First-principles data

crystal & space group & method & magnetic moment per formula unit [μB] \\
\hline
iron zirconium chloride FeZrCl$_6$ & C2/c, #15 & r²SCAN+U+rVV10 & 0.00 \\